## TaFeCoNi in Pmmm
r2SCAN meta-GGA results
elastic constant C44: 151 GPa
elastic constant C55: 168 GPa
elastic constant C66: 157 GPa

## monoclinic NH8LiP2O8 in P21/c, monoclinic
r2SCAN+rVV10 results
elastic constant C11: 78.7 GPa
elastic constant C12: 23.8 GPa
elastic constant C13: 15.1 GPa
elastic constant C22: 57.2 GPa
elastic constant C23: 22.5 GPa
elastic constant C33: 65.9 GPa

## Rh2IrS6 in C2/m
r2SCAN meta-GGA results
elastic constant C44: 78.3 GPa
elastic constant C55: 85.3 GPa
elastic constant C66: 68.6 GPa
elastic constant C15: -10.2 GPa
elastic constant C25: 7.0 GPa
elastic constant C35: -17.2 GPa

## Pd3Zn2 in P4/mmm
r2SCAN meta-GGA results
elastic constant C11: 237 GPa
elastic constant C12: 107 GPa
elastic constant C13: 150 GPa
elastic constant C33: 187 GPa
elastic constant C44: 88.9 GPa
elastic constant C66: 60.2 GPa

## α-titanium phosphate (Ti(HPO4)2·H2O)
r2SCAN+rVV10 results
elastic constant C44: 31.3 GPa
elastic constant C55: 32.1 GPa
elastic constant C66: 57.5 GPa
elastic constant C15: -13.6 GPa
elastic constant C25: 9.8 GPa
elastic constant C35: -3.5 GPa

## NdS2 in P21/c
r2SCAN meta-GGA results
elastic constant C44: 56.6 GPa
elastic constant C55: 36.4 GPa
elastic constant C66: 37.5 GPa
elastic constant C15: 0.8 GPa
elastic constant C25: 4.1 GPa
elastic constant C35: 8.1 GPa

## triclinic PtNi in P1, triclinic
r2SCAN meta-GGA results
elastic constant C45: -17.8 GPa
elastic constant C46: -15.7 GPa
elastic constant C56: 2.4 GPa

## hexagonal InPtU in P-62m, hexagonal
r2SCAN meta-GGA results
elastic constant C11: 153 GPa
elastic constant C12: 65.7 GPa
elastic constant C13: 103 GPa
elastic constant C33: 167 GPa
elastic constant C44: 58.2 GPa

## Y3Rh2PtIn3 in P-62m
r2SCAN meta-GGA results
elastic constant C11: 143 GPa
elastic constant C12: 96.3 GPa
elastic constant C13: 91.3 GPa
elastic constant C33: 128 GPa
elastic constant C44: 48.6 GPa

## orthorhombic IrMoTi3 in Cmcm, orthorhombic
r2SCAN meta-GGA results
elastic constant C11: 299 GPa
elastic constant C12: 112 GPa
elastic constant C13: 156 GPa
elastic constant C22: 269 GPa
elastic constant C23: 111 GPa
elastic constant C33: 299 GPa

## Ba8Sn2Bi in C2/m
r2SCAN meta-GGA results
elastic constant C46: -0.6 GPa

## C10H18CaCl2N2O4 in P21/c
r2SCAN+rVV10 results
elastic constant C11: 33.6 GPa
elastic constant C12: 10.9 GPa
elastic constant C13: 14.9 GPa
elastic constant C22: 45.5 GPa
elastic constant C23: 15.1 GPa
elastic constant C33: 35.1 GPa

## Sr2PdPtN2 in Pmmm
r2SCAN meta-GGA results
elastic constant C44: 33.7 GPa
elastic constant C55: 32.7 GPa
elastic constant C66: 25.3 GPa

## rhombohedral VCr2InO6 in R3, rhombohedral
r2SCAN+U results
elastic constant C15: 5.4 GPa

## CdSbI in P21/m
r2SCAN+rVV10 results
elastic constant C11: 36.7 GPa
elastic constant C12: 3.5 GPa
elastic constant C13: 8.7 GPa
elastic constant C22: 46.3 GPa
elastic constant C23: 13.0 GPa
elastic constant C33: 16.7 GPa

## Zr3NiSi3 in C2/m
r2SCAN meta-GGA results
elastic constant C44: 126 GPa
elastic constant C55: 93.9 GPa
elastic constant C66: 99.2 GPa
elastic constant C15: -5.4 GPa
elastic constant C25: 6.8 GPa
elastic constant C35: 4.8 GPa

## C7H6CdN4S2 in P21/c
r2SCAN+rVV10 results
elastic constant C11: 22.2 GPa
elastic constant C12: 10.6 GPa
elastic constant C13: 13.8 GPa
elastic constant C22: 23.6 GPa
elastic constant C23: 13.8 GPa
elastic constant C33: 43.7 GPa

## orthorhombic Ir3RuO8 in Immm, orthorhombic
r2SCAN meta-GGA results
elastic constant C44: 30.0 GPa
elastic constant C55: 120 GPa
elastic constant C66: 115 GPa

## triclinic C15H19NO in P-1, triclinic
r2SCAN+rVV10 results
elastic constant C24: 2.3 GPa
elastic constant C25: 1.9 GPa
elastic constant C26: 1.6 GPa
elastic constant C34: -1.6 GPa
elastic constant C35: 2.1 GPa
elastic constant C36: -0.8 GPa

## monoclinic NbULiO6 in P21/c, monoclinic
r2SCAN meta-GGA results
elastic constant C44: 76.4 GPa
elastic constant C55: 40.1 GPa
elastic constant C66: 35.6 GPa
elastic constant C15: 2.9 GPa
elastic constant C25: -15.2 GPa
elastic constant C35: -29.9 GPa

## tetragonal AlAgSiSe4 in I-4, tetragonal
r2SCAN+rVV10 results
elastic constant C16: 0.5 GPa

## orthorhombic CuCoY2 in Amm2, orthorhombic
r2SCAN meta-GGA results
elastic constant C11: 101 GPa
elastic constant C12: 57.7 GPa
elastic constant C13: 62.1 GPa
elastic constant C22: 92.1 GPa
elastic constant C23: 43.6 GPa
elastic constant C33: 91.2 GPa

## Ag7VF12 in R-3
r2SCAN meta-GGA results
elastic constant C11: 67.0 GPa
elastic constant C12: 51.1 GPa
elastic constant C13: 32.3 GPa
elastic constant C33: 41.9 GPa
elastic constant C44: 1.0 GPa
elastic constant C14: 0.1 GPa

## hexagonal Al3RuNb2 in P63/mmc, hexagonal
r2SCAN meta-GGA results
elastic constant C11: 299 GPa
elastic constant C12: 103 GPa
elastic constant C13: 129 GPa
elastic constant C33: 288 GPa
elastic constant C44: 113 GPa